Calculated properties

We ran r2SCAN on Au4 Bi3 In2 Sb2 Sn1 (space group I-42m, #121) and found that its formation energy is -0.01 eV/atom. When AgCu2Sn (space group Ama2) is calculated with PBEsol, the formation energy is 0.03 eV/atom.